Formula, Symmetry, Theory, Result
ZrTaPd4, Cmmm, r2SCAN meta-GGA, unsigned quadrupole coupling constant (QCC) of Ta 159 MHz; highest nuclear quadrupole resonance frequency of tantalum 31.7 MHz
MnNi8Al2, C2/m, r2SCAN meta-GGA, unsigned quadrupole coupling constant (QCC) of Al 2.24 MHz; highest nuclear quadrupole resonance frequency of aluminum 0.612 MHz
RbV2MoO8, P-1, r2SCAN+U, unsigned quadrupole coupling constant (QCC) of V 3.16 MHz; highest nuclear quadrupole resonance frequency of vanadium 0.646 MHz; EFG Vzz (Mo) 5.19 ×10²¹ V/m²; asymmetry parameter of the electric field gradient at Mo 0.16; unsigned quadrupole coupling constant (QCC) of Mo 2.76 MHz; highest nuclear quadrupole resonance frequency of molybdenum 0.824 MHz
FrRaBi, Pnma, r2SCAN+rVV10, unsigned quadrupole coupling constant (QCC) of Bi 58.8 MHz; highest nuclear quadrupole resonance frequency of bismuth 9.79 MHz
IrGaAl4, I41/amd, r2SCAN meta-GGA, unsigned quadrupole coupling constant (QCC) of Al 8.78 MHz; highest nuclear quadrupole resonance frequency of aluminum 2.40 MHz
ordered Ga0.5Al0.5N, Pmc21, r2SCAN meta-GGA, unsigned quadrupole coupling constant (QCC) of Al 1.16 MHz; highest nuclear quadrupole resonance frequency of aluminum 0.325 MHz
Mn2Pt5Ge, Pbam, r2SCAN meta-GGA, unsigned quadrupole coupling constant (QCC) of Ge 32.4 MHz; highest nuclear quadrupole resonance frequency of germanium 5.39 MHz
MgAg3Zn, C2/c, r2SCAN meta-GGA, unsigned quadrupole coupling constant (QCC) of Zn 2.36 MHz; highest nuclear quadrupole resonance frequency of zinc 0.689 MHz